CsMoNbO6 (#46) | HSE06 | unit cell volume (Z = 4) 574.2 Å³
Na2MnI2Cl2 (C2/m) | r²SCAN+U+rVV10 | cell volume V (Z = 2) 401.1 Å³
Sr2Mg3O5 (Pmmn) | r2SCAN | conventional cell volume (20 atoms) 254.0 Å³
CoFeMnPt (#99) | TPSS | unit cell volume (Z = 1) 51.66 Å³ | volume per atom 12.91 Å³
SmBiW2O9 (Pnma) | vdW-DF3-opt2 | volume of the unit cell 737.4 Å³ | number of formula units Z 4
Zr2Si3Ge (Pm) | PW91 | unit-cell volume 104.6 Å³ | number of formula units Z 1
GaInPSb (#156) | PBE+D3(BJ) | cell volume V 108.3 Å³ | number of formula units Z 1
9R-barium ruthenate | r²SCAN0 | unit-cell volume (hexagonal axes) 623.7 Å³ | number of formula units Z 9
AgBr3 (#166) | GFN1-xTB (tight binding) | unit cell volume (hexagonal axes) 377.9 Å³ | number of formula units Z 3
Nb3O20V5 (#75) | r2SCAN | cell volume V 361.5 Å³ | number of atoms in the cell 28
In2GaAlO4 (P-31m) | PBE | conventional cell volume 304.8 Å³ | number of formula units Z 3
GePdSiY (#63) | PBEsol | unit-cell volume 292.8 Å³ | number of formula units Z 4
HfNbO8Zr2 (#121) | PET-OMat-S (machine-learned potential) | cell volume V 271.8 Å³ | number of formula units Z 2 | volume per atom 11.32 Å³
potassium vanadium trifluoride (KVF3) (#194) | PBE | unit cell volume 158.4 Å³ | number of formula units Z 2 | volume per atom 15.84 Å³
GaHfIrMg (#216) | BLYP | cell volume (16 atoms) 283.6 Å³ | volume per atom 17.72 Å³
Ge2SSe7Si2 (#8) | rev-vdW-DF2 | unit cell volume 528.9 Å³ | number of formula units Z 2